Simulation summary

[r2SCAN] hexagonal Mn2GeC [P6_3/mmc]: N_3d(EF) of Mn in states/(eV·Mn atom) = 0.17, N_4s(EF) of Ge in states/(eV·Ge atom) = 0.005, N_4p(EF) of Ge in states/(eV·Ge atom) = 0.062, N_2p(EF) of C in states/(eV·C atom) = 0.032
[r2SCAN] tetragonal Ta8Au [I4/mmm]: N_5d(EF) of Ta in states/(eV·Ta atom) = 0.60, N_5d(EF) of Au in states/(eV·Au atom) = 0.10
[r2SCAN] mertieite (Pd8Sb3): N_4d(EF) of Pd in states/(eV·Pd atom) = 0.25, N_5s(EF) of Sb in states/(eV·Sb atom) = 0.057, N_5p(EF) of Sb in states/(eV·Sb atom) = 0.41
[r2SCAN] tetragonal TaIr2Zn [I4/mmm]: N_5d(EF) of Ta in states/(eV·Ta atom) = 0.32, N_5d(EF) of Ir in states/(eV·Ir atom) = 0.22, N_3d(EF) of Zn in states/(eV·Zn atom) = 0.009
[r2SCAN] cubic MgNbNi2 [Fm-3m]: N_4d(EF) of Nb in states/(eV·Nb atom) = 1.53, N_3d(EF) of Ni in states/(eV·Ni atom) = 0.89
[r2SCAN] orthorhombic Cu3Te2S [Cmcm]: N_3d(EF) of Cu in states/(eV·Cu atom) = 0.22, N_5s(EF) of Te in states/(eV·Te atom) = 0.007, N_5p(EF) of Te in states/(eV·Te atom) = 0.42, N_3p(EF) of S in states/(eV·S atom) = 0.30
[r2SCAN] orthorhombic HfZr2NiIr2Al3 [Amm2]: N_5d(EF) of Hf in states/(eV·Hf atom) = 0.42, N_4d(EF) of Zr in states/(eV·Zr atom) = 0.48, N_3d(EF) of Ni in states/(eV·Ni atom) = 0.29, N_5d(EF) of Ir in states/(eV·Ir atom) = 0.39, N_3p(EF) of Al in states/(eV·Al atom) = 0.30
[r2SCAN] Rh2Sb [Fm-3m]: N_4d(EF) of Rh in states/(eV·Rh atom) = 0.46, N_5s(EF) of Sb in states/(eV·Sb atom) = 0.036, N_5p(EF) of Sb in states/(eV·Sb atom) = 0.16
[r²SCAN+rVV10] orthorhombic CaPdSb2 [Cmcm]: N_3d(EF) of Ca in states/(eV·Ca atom) = 0.18, N_4d(EF) of Pd in states/(eV·Pd atom) = 0.27, N_5s(EF) of Sb in states/(eV·Sb atom) = 0.046, N_5p(EF) of Sb in states/(eV·Sb atom) = 0.37
[r2SCAN] tetragonal Rh3PdZn4 [P4/mmm]: N_4d(EF) of Rh in states/(eV·Rh atom) = 0.65, N_4d(EF) of Pd in states/(eV·Pd atom) = 0.14, N_3d(EF) of Zn in states/(eV·Zn atom) = 0.016
[r2SCAN] Y2Ir4GeSi3 [P-4m2]: N_4d(EF) of Y in states/(eV·Y atom) = 0.59, N_5d(EF) of Ir in states/(eV·Ir atom) = 0.34, N_4s(EF) of Ge in states/(eV·Ge atom) = 0.020, N_4p(EF) of Ge in states/(eV·Ge atom) = 0.36, N_3p(EF) of Si in states/(eV·Si atom) = 0.27
[r2SCAN] orthorhombic ZrCr2 [Cmcm]: N_4d(EF) of Zr in states/(eV·Zr atom) = 0.70, N_3d(EF) of Cr in states/(eV·Cr atom) = 0.62
[r2SCAN] La2Pd2Ga [Immm]: N_5d(EF) of La in states/(eV·La atom) = 0.75, N_4f(EF) of La in states/(eV·La atom) = 0.11, N_4d(EF) of Pd in states/(eV·Pd atom) = 0.20, N_4s(EF) of Ga in states/(eV·Ga atom) = 0.022, N_4p(EF) of Ga in states/(eV·Ga atom) = 0.84
[r2SCAN] hexagonal Lu5Ge3 [P6_3/mcm]: N_5d(EF) of Lu in states/(eV·Lu atom) = 0.60, N_4f(EF) of Lu in states/(eV·Lu atom) = 0.002, N_4s(EF) of Ge in states/(eV·Ge atom) = 0.007, N_4p(EF) of Ge in states/(eV·Ge atom) = 0.069
[r2SCAN] tetragonal NdRh4B4 [P4_2/nmc]: N_5d(EF) of Nd in states/(eV·Nd atom) = 0.57, N_4d(EF) of Rh in states/(eV·Rh atom) = 0.61, N_2p(EF) of B in states/(eV·B atom) = 0.31
[r2SCAN] monoclinic YMg3Ir [P2_1/m]: N_4d(EF) of Y in states/(eV·Y atom) = 0.85, N_5d(EF) of Ir in states/(eV·Ir atom) = 0.37
[r2SCAN] orthorhombic Y4Pd3Ga [Pmm2]: N_4d(EF) of Y in states/(eV·Y atom) = 0.81, N_4d(EF) of Pd in states/(eV·Pd atom) = 0.094, N_4s(EF) of Ga in states/(eV·Ga atom) = 0.022, N_4p(EF) of Ga in states/(eV·Ga atom) = 0.54
[r2SCAN] tetragonal ScPdCuSi2 [I-4m2]: N_3d(EF) of Sc in states/(eV·Sc atom) = 0.57, N_4d(EF) of Pd in states/(eV·Pd atom) = 0.18, N_3d(EF) of Cu in states/(eV·Cu atom) = 0.12, N_3p(EF) of Si in states/(eV·Si atom) = 0.24
[r2SCAN] tetragonal LaNiRhSnSb [P4/nmm]: N_5d(EF) of La in states/(eV·La atom) = 0.86, N_4f(EF) of La in states/(eV·La atom) = 0.11, N_3d(EF) of Ni in states/(eV·Ni atom) = 0.70, N_4d(EF) of Rh in states/(eV·Rh atom) = 0.74, N_5s(EF) of Sn in states/(eV·Sn atom) = 0.040, N_5p(EF) of Sn in states/(eV·Sn atom) = 0.47
[r2SCAN] orthorhombic ordered Ba0.5Ca0.5Pd5 [Pmmm]: N_5d(EF) of Ba in states/(eV·Ba atom) = 0.20, N_3d(EF) of Ca in states/(eV·Ca atom) = 0.14, N_4d(EF) of Pd in states/(eV·Pd atom) = 0.92
[r2SCAN] Cu18Ga [R-3]: N_3d(EF) of Cu in states/(eV·Cu atom) = 0.10, N_4s(EF) of Ga in states/(eV·Ga atom) = 0.11, N_4p(EF) of Ga in states/(eV·Ga atom) = 0.50
[r2SCAN] cubic La4RuIn [F-43m]: N_5d(EF) of La in states/(eV·La atom) = 0.70, N_4f(EF) of La in states/(eV·La atom) = 0.075, N_4d(EF) of Ru in states/(eV·Ru atom) = 0.27, N_5s(EF) of In in states/(eV·In atom) = 0.032, N_5p(EF) of In in states/(eV·In atom) = 0.36
[r2SCAN] tetragonal HfAgGa2 [P4/mmm]: N_5d(EF) of Hf in states/(eV·Hf atom) = 0.68, N_4d(EF) of Ag in states/(eV·Ag atom) = 0.071, N_4s(EF) of Ga in states/(eV·Ga atom) = 0.020, N_4p(EF) of Ga in states/(eV·Ga atom) = 0.16
[r2SCAN] Sr6Au5 [Immm]: N_4d(EF) of Sr in states/(eV·Sr atom) = 0.87, N_5d(EF) of Au in states/(eV·Au atom) = 0.046